Calculated properties

Within r²SCAN, NaCaVO4 in Cmcm is found to have a conduction-band Fröhlich electron–phonon coupling constant of 6.36, a hole Fröhlich parameter αh of 7.34 and an average LO phonon energy of 45 meV.

MnFe5 in Amm2 was studied in r²SCAN, where its shortest Fe–Fe distance equals 2.46 Å and its shortest Mn–Mn distance equals 2.46 Å.

Within r²SCAN, Mg2Ge3O8 in P63mc is found to have a magnetic moment per atom of 0.0 μB per atom.

Within r2SCAN+rVV10, K2UPuSe4 in P2/m is found to have an E above hull of 0.0 meV per atom, an E_coh of 4.54 eV atom⁻¹ and a density ρ of 6.04 g/cm^3.

Within HSE06, a (010)-oriented Gd4Al4O11 surface in Pm (terminated by a half-occupied layer of Gd2O, with 2 O beneath, from the bulk band edges) is found to have a surface EA of 0.1 eV.

Y3PdNiCuSi3 in P-6 was studied in r²SCAN, where its density ρ equals 6.058 g/cm^3, its mean nearest-neighbor separation equals 2.651 Å, its lattice parameter a equals 6.937 Å, its c-axis length equals 3.813 Å and its average of the 12 shortest interatomic distances from the Si site equals 2.891 Å.

Within r2SCANh, tellurium trioxide in C2/c is found to have a calculated smallest direct gap of 2.98 eV, a density ρ of 5.35 g/cm^3 and a formation energy with respect to competing phases of 276 meV per atom. Experiment gives TeO3 (R-3c) a density of 5.07 g/cm³.

CsLiTiF6 in P312 was studied in r²SCAN, where its harmonic mean of the directional hole effective masses equals 2.419 m_e.

Ti2AlC MAX phase in P63/mmc was studied in r²SCAN, where its atomisation energy per atom equals 5.94 eV atom⁻¹.

Within r²SCAN, RbIn2 in Pm-3m is found to have a formation energy of -0.2 eV atom⁻¹.

La4Rh3 in I-43d was studied in r²SCAN, where its ⟨V_Bader⟩(La) equals 23.4 Å³ and its ⟨V_Bader⟩(Rh) equals 29.3 Å³.

Within r2SCAN+rVV10, CaLaSbTe in R3m is found to have a calculated smallest direct gap of 1.26 eV and a calculated band gap in the presence of spin-orbit coupling of 0.46 eV.

Within r²SCAN, LaPdGa in P-62m is found to have a worst-axis resistivity scaling figure of merit ρ0 × λ of 24.9 ×10⁻¹⁶ Ω m².

Within r²SCAN, HfCuGeAs in P4/nmm is found to have an atomic volume of 16 Å³/atom.

Sr3LaAu4 in Im-3m was studied in r²SCAN, where its N_4d(EF) of Sr in states/(eV·Sr atom) equals 0.69, its N_5d(EF) of La in states/(eV·La atom) equals 1.39, its N_4f(EF) of La in states/(eV·La atom) equals 0.16 and its N_5d(EF) of Au in states/(eV·Au atom) equals 0.069.

Interstitial O in Zn2OS in I-42d was studied in r2SCAN with HSE06 band edges, where its E_ZPL (electron capture, initial charge +1) equals 1.91 eV, its structural relaxation energy after a defect of charge +1 captures an electron equals 0.92 eV, its mean phonon energy ħω for electron capture at q = +1 equals 45 meV, its classical CC-diagram barrier to nonradiative electron trapping by a defect of charge +1 equals 0.27 eV, its photoluminescence peak energy for radiative recombination of a conduction-band electron with the defect in charge state +1 equals 0.99 eV and its emission linewidth at 300 K for electron capture by the +1 charge state equals 0.57 eV.

YPd2P2 in P4/nmm was studied in r²SCAN, where its formation energy equals -0.9 eV atom⁻¹.

EuAg2Zn3 in P6/mmm was studied in r²SCAN, where its Bader partial charge averaged over Eu sites equals 1.32 e, its Bader partial charge averaged over Ag sites equals -0.53 e and its Bader partial charge averaged over Zn sites equals -0.09 e.

Within PBEsol, Ti6Co5Cu in Immm (remark: doubtful: it relaxed to a cell whose proportions differ from the given one's by over 8%) is found to have a mean density of states in a window of roughly ±0.4 eV centred on EF of 1.124 states/eV per atom, a spin polarisation of the electronic states near the Fermi level of 11.72 % and a maximum site-projected spin moment of 0.781 Bohr magnetons.

the body-centered tetragonal In (110)/cubic RbI (110) interface, fit 3 was studied in r2SCAN+rVV10, where its closest atomic contact across the interface equals 3.25 Å and its dipole-induced potential shift at the interface equals 0.735 eV.

Within r²SCAN, Ta5Ni4P4 in I4/m is found to have an occupation n_5d per Ta atom of 4.2, a normalized first moment of the occupied Ta 5d projected density of states about EF of -3.41 eV, an occupation n_3d per Ni atom of 8.9, a normalized first moment of the occupied Ni 3d projected density of states about EF of -2.52 eV, an occupation n_3p per P atom of 3.7 and a normalized first moment of the occupied P 3p projected density of states about EF of -5.96 eV.

Within r²SCAN, a Cr3Ag/amorphous Al2O3 stack (remark: a learned potential made the glass) is found to have a metal work function after separation from the dielectric of 3.936 eV and a work of separation with slabs frozen at the interface geometry of 0.918 J/m2.

BaSrCa2Zn in P4/mmm was studied in r²SCAN, where its Ba magnetic moment equals 0.16 Bohr magnetons and its Zn magnetic moment equals -0.13 Bohr magnetons.

Within rev-vdW-DF2, bismuth selenoiodide in P21/m is found to have an electron effective mass of 0.22 m_e.

La3AlO6 in Cmc21 was studied in r²SCAN, where its root-mean-square displacement of oxygen atoms along a at 298 K equals 0.094 Å, its b-axis RMS displacement of O at 298 K equals 0.088 Å and its root-mean-square displacement of oxygen along the c axis at 298 K equals 0.084 Å.

Within r2SCAN+U, ZnNi4O8 in R-3m is found to have a magnetic moment per atom of 0.0 μB per atom.

Within HSE06, a nitrogen–nitrogen defect pair (N_{C}–N_{C}) in 4H-silicon carbide (remark: N_C–N_C(+1) may not be converged) is found to have a magnetic moment (q = +1) of 1 Bohr magnetons.

Within r2SCAN+U, olivine MgNiSiO4 is found to have an E above hull of 29 meV per atom and a density ρ of 4.07 g/cm^3.

V11Co in Immm was studied in PBEsol, where its bulk elastic modulus equals 206 GPa.

Within r²SCAN, V2RhPt3 in Pmm2 is found to have a magnetic moment per atom of 0.0 μB per atom.

A slab model of the (100) surface of Y2Pd2In (approx. thickness 8 Å, Ge instead of the outermost Pd) was studied in r²SCAN, where its calculated VBM–CBM gap equals 0.0 eV.

Within r²SCAN, a neutral missing platinum atom in Y2PtSi3 in P6/mmm (Pt-rich chemical potentials) is found to have a defect formation enthalpy ΔHf of 3.1 eV.